Computed values

Compound, Symmetry, System, lab value, Method, Remark, Result
tetragonal Ca₃Mn₂CmO₈, P4mm, -, -, r2SCAN+U, -, mean Bader effective charge QB of Ca 1.59 e; mean Bader effective charge QB of Mn 1.90 e; mean net atomic charge of curium from Bader analysis 2.07 e; mean Bader effective charge QB of O -1.33 e
rhombohedral CdGaSbSe, R3m, O_Sb defect, -, HSE06, -, ε(−1/+1) − Ev 0.85 eV; Ec − ε(−1/+1) 0.12 eV
trigonal Br₆InSnTm, P312, -, -, r2SCAN+rVV10, -, formation energy -1.35 eV/atom
tetragonal Rh₂VZn, P4/mmm, -, -, r2SCAN, -, interband ε2 at 0.5 eV 60; interband ε2 at 0.75 eV 46; interband ε2 at 1 eV 42; interband ε2 at 1.25 eV 33; interband ε2 at 1.5 eV 31; interband ε2 at 2 eV 35
monoclinic In₂Y₂Zn, C2/m, -, -, r2SCAN, -, formation energy -0.57 eV/atom
I4/mcm CuAl₂(110)/P6₃/mmc MoTe₂(0001) interface, -, -, -, r2SCAN+rVV10, -, minimum distance across the interface d_min 2.86 Å; interfacial dipole energy 0.21 eV
monoclinic O₂Zr, P2₁/c, (Oᵢ–Ti_Zr) defect complex, -, HSE06, -, binding energy Eb (energy cost of separating the pair) for Ti_Zr (q = 0) + Oᵢ (q = +2) → (Ti_Zr-Oᵢ) (q = +2) 0.40 eV; binding energy Eb (energy cost of separating the pair) for Ti_Zr (q = 0) + Oᵢ (q = +1) → (Ti_Zr-Oᵢ) (q = +1) 0.37 eV; binding energy Eb (energy cost of separating the pair) for Ti_Zr (q = 0) + Oᵢ (q = 0) → (Ti_Zr-Oᵢ) (q = 0) 0.04 eV; binding energy Eb (energy cost of separating the pair) for Ti_Zr (q = 0) + Oᵢ (q = -2) → (Ti_Zr-Oᵢ) (q = -2) 0.28 eV
cubic CrEuF₆, Fm3̄m, -, -, r2SCAN+U, -, electric field gradient Vzz at Cr 0.62 ×10²¹ V/m²; chromium electric field gradient (EFG) asymmetry parameter 0.00; size of the Cr NMR quadrupolar coupling CQ 2.24 MHz; highest-frequency Cr NQR line 1.12 MHz; electric field gradient Vzz at F 9.61 ×10²¹ V/m²; fluorine electric field gradient (EFG) asymmetry parameter 0.05
(123)-oriented orthorhombic In₅Mg₆Sn surface, Immm, terminated by In5Mg6Sn over In5Mg6Sn, -, r2SCAN, -, vacuum work function 3.83 eV
RbBaAsSe4, P21/m, -, -, r2SCAN+rVV10, -, formation energy -1.14 eV/atom
tetragonal Al₄Ni₂PtRu, P4mm, "V_Al (q = 0) defect (next to 6 Al, 4 Ni and 4 Pt), 32-atom supercell, referenced to the pure elements", -, PET-OMat-S (machine-learned potential), -, E_form 1.90 eV
orthorhombic Ge₂InLiSr₂, Pnma, -, -, r2SCAN, -, number of 5s electrons per indium atom in filled states 1.2; barycentre of the filled part of the In 5s band referenced to the Fermi energy -6.19 eV; number of 5p electrons per indium atom in filled states 2.2; barycentre of the filled part of the In 5p band referenced to the Fermi energy -3.38 eV; number of 4s electrons per germanium atom in filled states 1.6; barycentre of the filled part of the Ge 4s band referenced to the Fermi energy -8.25 eV
tetragonal BCu₃Se₄, I4̄2m, -, -, r2SCAN, -, interband ε2 at 0.5 eV 52; interband ε2 at 0.75 eV 29; interband ε2 at 1 eV 18; interband ε2 at 1.25 eV 7.3; interband ε2 at 1.5 eV 2.5; interband ε2 at 2 eV 1.3
CsErCdTe3, Cmcm, -, -, r2SCAN+rVV10 shifted to the HSE06 gap, -, n∞ 2.53; high-frequency dielectric constant ε∞ 6.41; refractive index at a wavelength of 589 nm 2.80; birefringence Δn at long wavelengths 0.172; optical birefringence at 589 nm 0.251; photon energy at which the direct absorption coefficient reaches 1 μm⁻¹ 2.36 eV
amorphous Ta45Si35Ti10Y10 oxide, -, -, -, a learned potential, -, mass density ρm 4.893 g/cm3; number density 66.960 atoms/nm³; mean cation co-ordination number 5.004
orthorhombic F₃NbO, Cmcm, -, -, r2SCAN+rVV10, -, F_vib(50 K) 60 meV per atom; F_vib(100 K) 58 meV per atom; F_vib(200 K) 46 meV per atom; F_vib(298 K) 26 meV per atom; F_vib(600 K) -72 meV per atom; F_vib(1000 K) -258 meV per atom
TaVMo2B4, Amm2, -, -, r2SCAN, -, interband ε2 averaged over 800–2500 nm 36
monoclinic ordered HfS₀.₅Se₁.₅, P2₁/m, "two-dimensional (2D) nanosheet, 1L", -, rVV10, -, cleavage energy Ecl 0.38 J/m^2
Hf4Ni3Ir, Pmm2, -, -, r2SCAN, -, total DOS at the Fermi energy calculated with SOC 0.62 per eV per atom; cohesive energy with SOC 6.16 eV/atom
rhombohedral GaGeMn₂Ru₄, R3̄m, -, -, r2SCAN, -, stiffness coefficient c11 423 GPa; stiffness coefficient c12 144 GPa; stiffness coefficient c13 128 GPa; stiffness coefficient c33 439 GPa; stiffness coefficient c44 118 GPa; stiffness coefficient c14 -25.0 GPa
TaGa2, Cmcm, "(001) surface, ending in TaGa2 over TaGa2", -, r2SCAN, -, out-of-plane displacement of outer tantalum atoms (positive away from the slab centre) -0.11 Å
tetragonal O₃PbZr, P4mm, -, "O3PbZr (orthorhombic perovskite, Pbam): bulk modulus 154 GPa", r2SCAN, -, ∂Eg/∂p 5.8 meV/GPa; calculated V(dE_g/dV) -0.75 eV; calculated derivative of the smallest direct gap with respect to ln V 1.13 eV; bulk modulus B 129 GPa
Tb2O3, Ia-3, -, -, r2SCAN, -, avg. Bader vol. (Tb) 14.5 Å3; avg. Bader vol. (O) 15.7 Å3
monoclinic B₂PbS₄, P2₁/c, -, -, r2SCAN, -, cell volume per atom 19.1 Å3/atom
(100)-oriented cubic B₂Ba₂N₄Sr surface, Fd3̄m, -, -, r2SCAN, may be polar, specific surface energy 1.26 J/m^2
monoclinic RbCdI₃·H₂O, Cc, -, -, r2SCAN+rVV10, -, ∂Eg/∂p -16.5 meV/GPa; calculated V(dE_g/dV) 0.21 eV; calculated derivative of the smallest direct gap with respect to ln V 0.21 eV; bulk modulus B 12.6 GPa
triclinic C₈H₉CoNO₆, P1̄, -, -, r2SCAN+rVV10, -, net magnetic moment μ 0.00 μB/atom
monoclinic AgOP₂Y₂, C2/m, -, -, HSE06 + spin-orbit coupling, -, "undoped electrical conductivity normalised by relaxation time τ (third principal axis, 300 K) 0.0023 ×10¹⁸ per Ω m s; undoped electrical conductivity normalised by relaxation time τ (third principal axis, 600 K) 0.16 ×10¹⁸ per Ω m s; undoped electrical conductivity normalised by relaxation time τ (third principal axis, 900 K) 0.79 ×10¹⁸ per Ω m s"
CdBr2 on WSi2N4, -, -, -, r2SCAN+rVV10, -, E_bind 14.7 meV/Å²; interlayer distance 3.37 Å; interface dipole potential step 0.0351 eV
Ca2Ga2S5, P-3m1, -, -, BEEF-vdW, -, hole effective mass (harmonic mean over directions) 0.769 m_e
Mn2Mo3O8, P63mc, on the r2SCAN+U structure, -, PBEsol with ACBN0's U's, -, calculated bandgap energy 1.43 eV
tetragonal BaSi₂Zn₂, I4/mmm, -, -, r2SCAN, -, a-axis thermal pressure coefficient at 300 K 3.2 MPa/K; thermal pressure coefficient along the b axis at 300 K 3.2 MPa/K; temperature derivative of thermal pressure in the c direction at 300 K 2.7 MPa/K